Compound  Symmetry  Functional  Result
tetragonal AuRhFe$_{2}$  I4/mmm, #139  r2SCAN meta-GGA  energy above hull 94 meV/atom; cohesive energy 4.60 eV/atom; states at Fermi level 0.58 per eV per atom; unenhanced Sommerfeld coefficient 5.44 mJ/(mol K²); density 12.19 g/cm³; formation energy with spin-orbit coupling -0.072 eV/atom
Ba2CaAg2  P4/mbm  r2SCAN meta-GGA  energy above hull 14 meV/atom; cohesive energy 2.60 eV/atom; states at Fermi level 0.65 per eV per atom; unenhanced Sommerfeld coefficient 7.60 mJ/(mol K²); density 4.79 g/cm³
orthorhombic FeLa$_{3}$C$_{3}$  Cmcm, #63  r2SCAN meta-GGA  energy above hull 109 meV/atom; cohesive energy 5.75 eV/atom; states at Fermi level 0.33 per eV per atom; unenhanced Sommerfeld coefficient 5.39 mJ/(mol K²); density 6.48 g/cm³
trigonal Ga$_{3}$Zn$_{9}$W$_{2}$  P-3m1, #164  r2SCAN meta-GGA  energy above hull 0.0 meV/atom; cohesive energy 2.74 eV/atom; states at Fermi level 0.23 per eV per atom; unenhanced Sommerfeld coefficient 7.7 mJ/(mol K²); density 8.76 g/cm³; formation energy with spin-orbit coupling -0.034 eV/atom
Sr3Pt2Cu4  C2/m  r2SCAN meta-GGA  energy above hull 55 meV/atom; cohesive energy 3.99 eV/atom; states at Fermi level 0.32 per eV per atom; unenhanced Sommerfeld coefficient 6.75 mJ/(mol K²); density 7.55 g/cm³; formation energy with spin-orbit coupling -0.370 eV/atom
orthorhombic Sn$_{3}$AuLa$_{2}$  Fmmm, #69  r2SCAN meta-GGA  energy above hull 64 meV/atom; cohesive energy 4.29 eV/atom; states at Fermi level 0.39 per eV per atom; unenhanced Sommerfeld coefficient 5.52 mJ/(mol K²); density 8.08 g/cm³; formation energy with spin-orbit coupling -0.785 eV/atom
tetragonal Pt$_{2}$RhMg$_{2}$Sc$_{5}$  P4/mbm, #127  r2SCAN meta-GGA  energy above hull 62 meV/atom; cohesive energy 4.82 eV/atom; states at Fermi level 0.69 per eV per atom; unenhanced Sommerfeld coefficient 16.3 mJ/(mol K²); density 6.16 g/cm³; formation energy with spin-orbit coupling -0.773 eV/atom
Pd4Pt2Zn  C2/m  r2SCAN meta-GGA  energy above hull 9 meV/atom; cohesive energy 4.40 eV/atom; states at Fermi level 1.13 per eV per atom; unenhanced Sommerfeld coefficient 18.55 mJ/(mol K²); density 14.16 g/cm³; formation energy with spin-orbit coupling -0.222 eV/atom